With DFT-r2SCAN, we obtain for Nb2MnSi3 (space group P63/mmc) a magnetic moment per formula unit of 1.11 μB.

Calculations on FeCoNi (space group P2/m) with DFT-PBE (remark: another spin order may be lower) yield a magnetic moment per formula unit of 4.91 μB.

Calculations on cubic perovskite AgNiF₃ (space group Pm3̄m) with DFT-PBEsol yield a magnetic moment per formula unit of 0.00 μB.

Calculations on trigonal Al5 As6 Zn1 (space group P31m) with DFT-r2SCAN yield a magnetic moment per formula unit of 0.00 μB.

With HSEsol, we obtain for skutterudite EuRu₄Sb₁₂ a magnetic moment per formula unit of 6.98 μB.

With DFT-HSE06, we obtain for tetragonal As1 Cu2 Li1 S4 (space group I4̄2m) a magnetic moment per formula unit of 0.00 μB.

Calculations on monoclinic H2 K2 N1 (space group C2) with r²SCAN+rVV10 yield a magnetic moment per formula unit of 0.00 μB.

Calculations on tetragonal Fe1 Pd3 (space group P4/mmm) with HISS yield a magnetic moment per formula unit of 0.25 μB.

Calculations on tetragonal Bi1 O4 Pb2 Tl1 (space group P4mm) with r²SCAN+rVV10 yield a magnetic moment per formula unit of 0.00 μB.

With r²SCAN+U, we obtain for alluaudite NaMnFe₂(PO₄)₃ a magnetic moment per formula unit of 0.00 μB.

With r²SCAN+rVV10, we obtain for RuTeS (space group Pnma) a magnetic moment per formula unit of 0.00 μB.

Calculations on tetragonal Ba1 P2 Re2 (space group I4/mmm) with DFT-r2SCAN yield a magnetic moment per formula unit of 0.00 μB.

Calculations on hexagonal Cs1 Na1 O2 (space group P6₃/mmc) with DFT-r2SCAN yield a magnetic moment per formula unit of 0.00 μB.

With HSE12, we obtain for orthorhombic Cl4 O4 Sc1 V3 (space group Fmm2) (remark: another spin order may be lower) a magnetic moment per formula unit of 6.0 μB.

With r²SCAN+U+rVV10, we obtain for orthorhombic Ba1 Co2 O3 (space group Imm2) a magnetic moment per formula unit of 0.00 μB.

With DFT-r2SCAN, we obtain for orthorhombic Lu1 Nb1 O3 (space group Pnma) a magnetic moment per formula unit of 0.00 μB.

Calculations on monoclinic Au2 F15 V2 (space group C2/m) with r²SCAN+U (remark: the magnetic order is undecided) yield a magnetic moment per formula unit of 1.00 μB.

With DFT-PBEsol, we obtain for tetragonal Er1 Ni2 Si2 (space group I4/mmm) (remark: other calculations of this phase find no net moment) a magnetic moment per formula unit of 2.64 μB.

Calculations on tetragonal P1 Ta1 V1 (space group I4/mmm) with DFT-PBEsol yield a magnetic moment per formula unit of 0.00 μB.

Calculations on cubic europium hexaboride (space group Pm3̄m) with B3LYP yield a magnetic moment per formula unit of 7.0 μB.

Calculations on orthorhombic Co1 Ni1 Rh1 Ru1 (space group Cmm2) with DFT-HSE06 (remark: doubtful: the cell isn't fully relaxed; another spin order may be lower) yield a magnetic moment per formula unit of 6.03 μB.

With DFT-PBEsol, we obtain for monoclinic Ca2 Ni2 V1 (space group C2/m) a magnetic moment per formula unit of 0.00 μB.

With DFT-r2SCAN, we obtain for orthorhombic Co4 Ge1 Mn3 (space group Cmcm) (remark: another spin order may be lower) a magnetic moment per formula unit of 13.01 μB.

With DFT-r2SCAN, we obtain for triclinic Ba5 Ca3 Sr4 (space group P1̄) a magnetic moment per formula unit of 0.52 μB.

With r²SCAN+U, we obtain for monoclinic Cr2 F5 O1 (space group C2) (remark: the magnetic order is undecided) a magnetic moment per formula unit of 5.00 μB.

With vdW-DF3-opt2, we obtain for cubic mercury chromium sulfide (space group Fd3̄m) a magnetic moment per formula unit of 6.00 μB.

Calculations on tetragonal Ir1 Pr2 Ru1 Si2 (space group P4̄m2) with DFT-r2SCAN (remark: 4f moments left out) yield a magnetic moment per formula unit of 0.00 μB.

Calculations on TaMnRuAl (space group F-43m) with DFT-PBE (remark: other calculations of this phase find no net moment) yield a magnetic moment per formula unit of 0.96 μB.

With DFT-r2SCAN, we obtain for NdScGe (space group I4/mmm) (remark: 4f moments left out) a magnetic moment per formula unit of 1.00 μB.

Calculations on NaAlF4 (space group Cmcm) with r²SCAN+rVV10 yield a magnetic moment per formula unit of 0.00 μB.

With DFT-r2SCAN, we obtain for orthorhombic Mn1 Rh1 Si1 (space group Ima2) a magnetic moment per formula unit of 3.94 μB.

Calculations on EuSc2O4 (space group Pnma) with PBE+U (remark: another spin order may be lower) yield a magnetic moment per formula unit of 7.0 μB.